First-principles data

We ran r2SCAN+U on triclinic CrV(PO$_{4}$)$_{2}$F$_{2}$ (P$\bar{1}$) and found that its magnetic ordering temperature in the mean-field approximation is 17 K and its T$_{CW}$ is 17 K.